Q: What does r2SCAN meta-GGA give for KNdGeS4 (P21)?
A: The unit-cell volume (14 atoms) is 372.3 Å³.

Task: estimate the DFT (PBEsol) result for TiPd6In (P4/mmm).
Answer: unit-cell volume 120.4 Å³ and number of formula units Z 1

Q: What does r2SCAN+rVV10 give for Co2MnTe6 (C2/m)?
A: The unit-cell volume is 441.7 Å³ and the number of atoms in the cell is 18.

Q: What does OFR2 give for PrPd2In (Fm-3m)?
A: The unit-cell volume (Z = 4) is 318.1 Å³ and the volume per atom is 19.88 Å³.

Task: estimate the r2SCAN meta-GGA result for BaSO4 (Cmcm).
Answer: unit-cell volume (24 atoms) 408.0 Å³ and volume per atom 17.00 Å³

Q: What does DFT (PBEsol) give for SnGeSi2O8 (P1)?
A: The unit-cell volume is 213.9 Å³ and the number of formula units Z is 1.

Q: What does r2SCAN meta-GGA give for Ta2W3TiC6 (P4mm)?
A: The unit-cell volume is 127.4 Å³ and the number of atoms in the cell is 12.

Q: What does r2SCAN meta-GGA give for KCoW2O8 (P-3m1)?
A: The unit-cell volume (12 atoms) is 186.4 Å³ and the volume per atom is 15.53 Å³.

Task: estimate the HISS result for zinc-blende InSb (F-43m).
Answer: unit-cell volume (Z = 4) 274.8 Å³ and volume per atom 34.35 Å³

Q: What does r2SCAN meta-GGA give for LiHfNiAl (F-43m)?
A: The unit-cell volume is 224.0 Å³, the number of atoms in the cell is 16 and the volume per atom is 14.00 Å³.

Task: estimate the HSE06 hybrid DFT result for CsDyZnTe3 (Cmcm).
Answer: unit-cell volume 891.4 Å³, number of atoms in the cell 24 and volume per atom 37.14 Å³

Q: What does DFT (PBEsol) give for InGaTe3 (C2/m)?
A: The unit-cell volume is 610.9 Å³, the number of atoms in the cell is 20 and the volume per atom is 30.54 Å³.